orthorhombic Si₂N₂O in Cmc2₁, #36
functional: hybrid DFT (HSE06)
calculated Eg (direct): 6.618 eV
hole effective mass (harmonic mean over directions): 2.106 m_e